According to DFT-r2SCAN, WRh₆Sb (space group P4/mmm) has an unscreened free-electron (Drude) plasma energy of 3.64 eV, a minimum Drude plasma frequency over polarization directions of 3.09 eV, a −Re(ε)/Im(ε) at a wavelength of 633 nm of 0.01, a percentage of solar radiation absorbed by an opaque slab of 34 %, a luminous transmittance of a 10 nm thick film of 8 % and a spectral width of the hyperbolic regime of 0.00 eV.
At the r²SCAN+rVV10 level, the (100) surface of C12H8Cl2CoN4S2 (space group P-1) (ending in half a plane of H over CH (out of C2HS), Cl, half a plane of C, CS, H, C, N, HN, C, C, Co, C, C, HN, N, C, H, H, CS, Cl, 2 C, Cl, H, C, C2HS, 2 C, N, 2 H and CHN and, on the other side, ending in H over Cl, half a plane of C, H, C, CS (out of C2HS), 2 C, N, half a plane of H and CHN) shows a surface energy γ̄ (mean of top and bottom surfaces) of 0.18 J/m² and a mean tensile surface stress averaged over in-plane directions of 0.0 N/m.
According to HSE06 with r²SCAN's spin-orbit shift, HfNI on HfNCl has a calculated band gap of HfNCl of 3.37 eV and a calculated band gap of HfNI of 1.37 eV.
According to r²SCAN+rVV10, a film of Cmcm Ca₃VN₃(001) on Fd-3m Si(110), fit 2 has a work of separation (WoS) of 2.21 J/m², a shortest interatomic distance across the interface of 1.81 angstrom and a potential step due to the interface dipole of -2.31 eV.